Calculations on Li2BaGeO4 in I-42m, No. 121 with DD-r²SCANH yield a calculated smallest direct gap of 7.156 eV.